| compound | symmetry | theory | remark | result |
|---|---|---|---|---|
| YTi2Ru3 | #123 | r2SCAN | - | unit cell volume (6 atoms) 96.45 Å³ |
| Sc3RuPt2 | P-3m1 | r2SCAN | - | unit-cell volume (Z = 1) 102.8 Å³ |
| Ti2Br3Cl5 | #1 | PBE+D3(BJ) | - | cell volume 266.5 Å³; number of formula units Z 1 |
| Pb3SnSSe3 | Cm | MACE-MPA-0 (machine-learned potential) | - | unit cell volume (Z = 2) 462.1 Å³ |
| TaWGe2Si2 | C2 | r2SCAN | - | unit cell volume 179.9 Å³; number of formula units Z 2 |
| MgZrCl3 | #63 | PBEsol | doubtful: a missing or small moment may come from starting with too little spin, or none | unit cell volume (20 atoms) 395.7 Å³ |
| In3TeSe3 | #148 | r²SCAN+rVV10 | - | volume of the conventional unit cell (hexagonal axes, 42 atoms) 1242 Å³ |
| PdPtBe4B4 | #47 | r2SCAN | - | unit cell volume 87.30 Å³; number of formula units Z 1 |
| Ta3W2Mo3 | #71 | r2SCAN | - | volume of the unit cell (Z = 2) 263.0 Å³ |
| anti-rutile dititanium nitride | - | PBE | - | cell volume 74.63 Å³; number of atoms in the cell 6 |
| Sc5MgAu4 | #123 | r2SCAN | - | volume of the conventional unit cell 200.7 Å³; number of atoms in the cell 10 |
| Sn2STe | Cm | BLYP | doubtful: it relaxed to a cell whose proportions differ from the given one's by over 8% | conventional cell volume (8 atoms) 273.8 Å³; volume per atom 34.22 Å³ |
| LaNiMnGe2 | #22 | MACE-MPA-0 (machine-learned potential) | - | unit cell volume 369.9 Å³; number of atoms in the cell 20 |
| GaAlNAs | P3m1 | PBE | - | unit cell volume 135.2 Å³; number of formula units Z 2; volume per atom 16.90 Å³ |
| LiMg2GaSe4 | #82 | HSE06 | - | unit cell volume 396.8 Å³; number of atoms in the cell 16 |
| B2 caesium auride | - | PBE | - | unit cell volume 83.58 Å³; number of formula units Z 1 |
| Li2MgI4 | #10 | PBEsol | - | cell volume (7 atoms) 205.5 Å³ |
| Rb2HfBr5F | I4mm | r²SCAN+rVV10 | - | cell volume V 571.7 Å³; number of atoms in the cell 18; volume per atom 31.76 Å³ |
| L10 PtFe | - | PET-OMat-S (machine-learned potential) | not the ground state | unit cell volume 26.01 Å³; number of atoms in the cell 2 |
| stannic oxide | #152 | PBE | - | cell volume V (Z = 3) 164.3 Å³ |
| scandium orthotantalate | #119 | r2SCAN | - | unit cell volume 157.8 Å³; number of atoms in the cell 12 |
| TiTaGe2 | #123 | PBEsol | - | volume of the unit cell (Z = 1) 68.83 Å³ |
| MgIrZn2 | #139 | r2SCAN | - | unit cell volume 114.3 Å³; number of atoms in the cell 8 |
| Mn3Pt | #194 | r2SCAN | - | unit cell volume (8 atoms) 93.21 Å³ |
| GeBi2S2Te2 | #25 | r2SCAN | - | volume of the unit cell 435.5 Å³; number of atoms in the cell 14 |
| double perovskite tricalcium tungstate | - | r2SCAN | - | unit-cell volume 256.8 Å³; number of atoms in the cell 20; volume per atom 12.84 Å³ |
| Pt6Te5S | #155 | r2SCAN | - | unit cell volume (hexagonal axes, Z = 3) 757.9 Å³; volume per atom 21.05 Å³ |
| Mn3OsSi3 | Pnma | PBE | - | unit cell volume 380.2 Å³; number of atoms in the cell 28; volume per atom 13.58 Å³ |
| scandium orthoaluminate | #185 | r2SCAN | - | cell volume 306.6 Å³; number of atoms in the cell 30 |
| NbOBr2I | #12 | HSE06+D3(BJ) | - | cell volume V (Z = 4) 533.0 Å³ |
| Sr3LaY3Te8 | R-3m | r²SCAN+rVV10 | - | unit cell volume (hexagonal axes, 45 atoms) 1550 Å³ |
| Rb2CoI5 | #107 | r²SCAN+U+rVV10 | - | unit-cell volume (16 atoms) 670.6 Å³ |